formula; symmetry; case; functional; remark; result
Ba8HfO24Ti7; I4mm; -; HSE06 (on a learned potential's structures, which DFT didn't relax again where its forces were small, with any size correction from that potential's own relaxations, and in HSE06's lattice); here with no correction for the supercell's size; lowest barrier to long-range interstitial Cu migration with the HSE06 hybrid functional 0.713 eV
AsRuTe; P2_1/c; point defect N_{Te}, growth conditions most conducive to defect formation; r2SCAN with HSE06 band edges; -; formation energy for E_F in the middle of the band gap 4.71 eV